Within r2SCAN, YRh2Ga2 (space group I4/mmm) is found to have a per-atom electron population of the occupied Y(4d) states of 1.8, a centroid of the occupied Y 4d PDOS (E_F = 0) of -2.59 eV, a per-atom electron population of the occupied Rh(4d) states of 8.4, a centroid of the occupied Rh 4d PDOS (E_F = 0) of -2.51 eV, a per-atom electron population of the occupied Ga(4s) states of 1.1 and a centroid of the occupied Ga 4s PDOS (E_F = 0) of -7.06 eV. Ba2LaCo2TaO8 (space group P2/m, No. 10) was studied in r2SCAN+U, where its max. atomic-sphere spin moment m_s equals 2.46 μB. Within r2SCAN+rVV10 shifted to the HSE06 gap, AgBrF5 (space group P-1, No. 2) is found to have a computed absorption edge offset above E_g of 0.07 eV, an optical absorption edge at 10 μm⁻¹ (direct transitions only) of 2.54 eV, a direct absorption coefficient at 589 nm of 0.00 per μm and a maximum theoretical PV efficiency for a 0.5-micrometer-thick absorber (direct absorption only) of 11.3 %. Li2HgSiSe3Te (space group Cm) was studied in PBEsol, where its average Li-site bond length (4 nearest neighbors) equals 2.554 Å. Within r2SCAN, BaYCuS3 (space group Cmcm, No. 63) is found to have a formation energy of -2.0 eV/atom. Within r2SCAN+rVV10, Cs2AgLaBr6 (space group Fm-3m, No. 225) is found to have a zz component of the Cs electric-field-gradient tensor in its principal axis system of 0.00 ×10²¹ V/m², a zz component of the Ag electric-field-gradient tensor in its principal axis system of 0.00 ×10²¹ V/m², a zz component of the La electric-field-gradient tensor in its principal axis system of 0.00 ×10²¹ V/m², a zz component of the Br electric-field-gradient tensor in its principal axis system of 9.20 ×10²¹ V/m², a bromine electric field gradient (EFG) asymmetry parameter of 0.00 and a magnitude of the Br quadrupole coupling constant of 68.6 MHz. A (001)-oriented surface of SrSn2Se3 (space group Immm, No. 71) (terminated by half a layer of SrSe, with SnSe beneath, from the bulk band edges) was studied in HSE06, where its VBM depth below vacuum equals 3.0 eV. MgNi2Ge2 (space group I4/mmm, No. 139) was studied in r2SCAN, where its product of resistivity and electron mean free path along the least favourable axis equals 10.2 ×10⁻¹⁶ Ω m². BaCuTe2 (space group I-4m2, No. 119) was studied in SevenNet-l3i5 (machine-learned potential), where its formation energy equals -0.9 eV/atom. Within r2SCAN with HSE06 band edges, a barium self-interstitial in Ba2Ge (space group Pnma, No. 62) (under the most favorable growth conditions for the defect) (remark: further charges may be stable) is found to have an energy of formation for net charge +2 with the electron chemical potential at the VBM of 1.30 eV, an energy of formation for net charge +1 with the electron chemical potential at the VBM of 1.60 eV and an energy of formation for net charge 0 with the electron chemical potential at the VBM of 1.90 eV. Within r2SCAN, Fe3Ni2 (space group Pmna, No. 53) is found to have a product of resistivity and electron mean free path along the least favourable axis of 11.1 ×10⁻¹⁶ Ω m² and a transport spin polarization of 62 %. TiNb4N14 (space group Cmmm) was studied in r2SCAN, where its crystallographic density D_x equals 4.17 g/cc, its cohesive energy E_c equals 5.81 eV/atom and its DOS at E_F equals 0.493 per eV per atom. Within r2SCAN, Mg4TiN4 (space group P-1, No. 2) (T = 600 K) is found to have a κ_L of 6.3 W m⁻¹ K⁻¹, an isotopically pure κ_ph of 6.4 W m⁻¹ K⁻¹, a lattice thermal conductivity κ_L for 100 nm grains of 5.0 W m⁻¹ K⁻¹, a lattice thermal diffusivity (D_lat) of 2.0 mm²/s, a volumetric heat capacity at constant volume of 3.20 MJ/(m³ K) and a C_v-weighted anharmonic phonon linewidth as % of frequency of 2.7. Within r2SCAN, the (001) surface of Lu2Ge2O7 (space group P41212) is found to have a VBM depth below vacuum of 6.8 eV. Within HSE06, YPtAs (space group P63mc, No. 186) (remark: without LO-TO splitting) is found to have a maximum zone-center phonon frequency (no LO-TO splitting) of 217 1/cm. Within PET-OMAD-S (machine-learned potential), InGa5BSb7 (space group R3m, No. 160) is found to have an arithmetic mean of the Voigt and Reuss shear moduli of 24.80 GPa, a VRH Young's modulus of 63.95 GPa, an elastic tensor component C11 of 85.44 GPa, an elastic tensor component C12 of 32.67 GPa, an elastic tensor component C13 of 28.96 GPa and an elastic tensor component C33 of 104.9 GPa.